NiCu3 in P4/mmm by EAM (force field) => cell volume V 46.80 Å³, number of formula units Z 1
ScAgPb in F-43m by DFT (r2SCAN) => cell volume V 285.9 Å³, number of atoms in the cell 12
orthorhombic-I zirconium(IV) oxide in Pbca by DFT-PBEsol => cell volume V (Z = 8) 279.9 Å³
SrRh in R-3m by DFT (r2SCAN) => cell volume V (hexagonal axes, Z = 6) 397.8 Å³
germanium carbide (GeC) in R-3m by CHGNet 0.3.0 (machine-learned potential) => cell volume V (hexagonal axes) 153.5 Å³, number of atoms in the cell 12, volume per atom 12.79 Å³
Ga3BN3P in P3m1 by DFT-PBEsol => cell volume V (Z = 1) 92.34 Å³
K3OBr in C2/m by vdW-DF-cx => cell volume V (Z = 4) 590.2 Å³
CaTi2O5 in Pmmn by PET-MAD-S 1.6 (machine-learned potential) => cell volume V (Z = 2) 201.9 Å³, volume per atom 12.62 Å³
Co3Al in Pmmn by DFT (r2SCAN) => cell volume V 90.32 Å³, number of atoms in the cell 8
MnOsO4 in Cmmm by DFT (r2SCAN) => cell volume V (Z = 2) 121.8 Å³
monazite lanthanum chromate(V) by r²SCAN+U => cell volume V 329.3 Å³, number of atoms in the cell 24
In3Al4P4As3 in R3m by r²SCAN+D3(BJ) => cell volume V (hexagonal axes) 980.4 Å³, number of formula units Z 3, volume per atom 23.34 Å³
HfZr7C4P in R3m by MS-PBEl => cell volume V (hexagonal axes, 39 atoms) 672.2 Å³
Fe3Ir in Fm-3m by DFT (r2SCAN) => cell volume V (Z = 4) 203.5 Å³
B1 yttrium(III) nitride by PET-OMAD-S (machine-learned potential) => cell volume V 114.4 Å³, number of formula units Z 4
Sn2AlTaO6 in P4/mmm by PET-OMat-S (machine-learned potential) => cell volume V (Z = 1) 123.3 Å³